First-principles data

| formula | space group | system | lab value | functional | formation energy [eV/atom] |
|---|---|---|---|---|---|
| LiScSi | F-43m, cubic | - | - | r2SCAN+rVV10 | -0.43 |
| Rb3Mn2Br7 | P63, hexagonal | - | - | r2SCAN+U+rVV10 | -1.63 |
| B2SeS2 | P21/m, monoclinic | - | - | r2SCAN+rVV10 | -0.34 |
| Cu10ZnNiTe8 | P-4 | - | - | r2SCAN | -0.09 |
| SrLu2O2F4 | P-3m1, trigonal | - | - | r2SCAN+rVV10 | -4.18 |
| MnTiO4 | I41md, tetragonal | - | - | r2SCAN+U | -2.55 |
| MgHgCl3 | Immm, orthorhombic | - | - | r2SCAN+rVV10 | -1.47 |
| trihafnium tetranitride (Hf3N4) | R-3, rhombohedral | nonmagnetic calculation | - | PBE | -1.33 |
| CrRu3Si3Te | R3 | no spin | - | r2SCAN | -0.18 |
| VNbCB | P3m1, trigonal | - | - | PBE | -0.52 |
| cadmium diarsenide (CdAs2) | I4122, tetragonal | - | formation enthalpy = -4.2 kcal/mol (298 K) | HSE06 | -0.13 |
| BaPb2F6 | Immm, orthorhombic | - | - | PBE0 | -2.96 |
| Na5(HPO4)(PO4) | Cm, monoclinic | - | - | r2SCAN | -2.24 |
| cadmium(II) selenide (CdSe) | P63/mmc, hexagonal | - | CdSe (P63mc): formation enthalpy = -144.8 kJ/mol, or -0.7504 eV/atom | PET-MAD-S 1.6 (machine-learned potential) | -0.64 |
| NiMnF4 | Cmmm | - | - | HSE06 | -2.69 |
| LiAsSe2 | Cm, monoclinic | - | - | PBEsol | -0.56 |
| W2B3 | Cmcm, orthorhombic | - | - | r2SCAN | -0.19 |
| aluminium thiophosphate (AlPS4) | P-42c, tetragonal | - | - | r2SCAN+D4 | -0.69 |
| ordered Ta0.25Nb0.75N | Pmm2, orthorhombic | - | - | PBEsol | -1.38 |
| arsenious oxide (As2O3) | Fdd2, orthorhombic | - | As2O3 (phase not stated): formation enthalpy = -157 kcal/mol (298 K) | r2SCAN+D4 | -1.26 |
| Ruddlesden-Popper dibarium stannate | I4/mmm, tetragonal | - | - | r2SCAN | -2.61 |
| BiCr2O6 | P-31m, trigonal | - | - | r2SCAN+U | -1.74 |
| sudburyite (PdSb) | P63/mmc | - | - | PBE | -0.42 |
| Hf6Hg4C5 | P-3m1, trigonal | - | - | r2SCAN | -0.76 |
| Mg7Al2O10 | P2/m, monoclinic | - | - | r2SCANh | -3.07 |
| TiW2CN2 | P-6m2 | - | - | r2SCAN | -0.87 |
| Be3ZnPo4 | I-42m, tetragonal | - | - | r2SCAN | -0.17 |
| sodium tetrahydridogallate (NaGaH4) | Cmcm, orthorhombic | - | - | PBE | -0.10 |
| CaCrO4 | I41/amd | - | formation enthalpy = -337.1 kcal/mol | r2SCAN+rVV10 | -2.56 |
| KVS2 | I-42d, tetragonal | - | - | r2SCAN | -1.26 |
| Zr2BS MAX phase | - | - | - | r2SCAN | -1.39 |
| silver tetraiodocadmate (Ag2CdI4) | I-42m, tetragonal | - | - | HSEsol | -0.51 |